Computed values

compound & symmetry & system & theory & remark & result \\
\hline
Cr2MnAl & Immm & - & r²SCAN & - & permittivity at 633 nm (ε1) 8.0; permittivity at 633 nm (ε2) 18 \\
amorphous Al2SiO5 & - & O vacancy, mean over sites & HSE06 & this method failed its lab check; a learned potential made the glass; HSE06 spreads holes too much in silica & transition level above valence band (-1/-2) 5.21 eV; transition level below conduction band (-1/-2) 0.52 eV; transition level above valence band (+2/0) 3.40 eV; transition level below conduction band (+2/0) 2.33 eV; transition level above valence band (0/-2) 5.32 eV; transition level below conduction band (0/-2) 0.42 eV \\
Ag3Cu3Ga2 & No. 47 & - & HSE06 & - & density of states within about 0.2 eV of the Fermi level 0.257 states/eV per atom \\
MgHgS2 & No. 166 & - & r²SCAN & - & elastic constant C44 -1.37 GPa \\
NaPbMnBr5 & C2/c & - & r2SCAN+U+rVV10 & - & hole mass (at 8° from c) 0.94 m_e; hole mass (at 8° from the normal to the bc plane) 5.4 m_e; hole mass (along b) 5.7 m_e \\
Li3DySb2 & No. 164 & hole transport & r2SCAN + SOC & The undoped crystal's own electrons and holes change the coefficient by 10 μV/K or more up to 10¹⁹ per cm³ at 300 K, up to 10²⁰ at 600 K and up to 10²⁰ at 900 K, and the second set's often at heavier doping and lower temperature too. Those values, of which some even have their sign reversed, hang on the overlap, and on giving electrons and holes the same relaxation time. r2SCAN can close a real gap. In the DFT code and without spin-orbit coupling, HSE06 gives these bands a gap of 0.12 eV & Seebeck coefficient at 300 K (doping 1e+18 per cm³) -35 μV/K; Seebeck coefficient at 300 K (doping 1e+19 per cm³) -16 μV/K; Seebeck coefficient at 300 K (doping 1e+20 per cm³) 45 μV/K \\
Fe3Mo5N8 & No. 12 & - & r²SCAN & - & mean Bader charge (Fe) 1.15 e; mean Bader charge (Mo) 1.60 e; mean Bader charge (N) -1.43 e \\
Nb2Ni3Ge & No. 194 & - & r²SCAN & - & nearest neighbours (Ni–Ni) 2.38 Å; nearest neighbours (Ni–Ge) 2.41 Å; nearest neighbours (Nb–Ni) 2.79 Å \\
LiH4PCO3 & No. 14 & under uniaxial strain of +1.2% in the [010] direction & r2SCAN+D3(BJ) & doubtful: the cell may not be fully relaxed & electron effective mass 0.61 m_e \\
MgZrPd2 & No. 225 & - & HSE06 & - & lowest optical phonon at the zone centre (negative if imaginary) 84.49 cm⁻¹ \\
Rb2NaAsCl6 & I4/m & - & r2SCAN+rVV10 & - & hole mass (in the ab plane) 5.4 m_e; hole mass (along c) 1.7 m_e \\
HfNb2Pd15Si3 & No. 65 & under uniaxial strain of +1.6% in the [010] direction & PBEsol & - & computed band gap 0.00 eV \\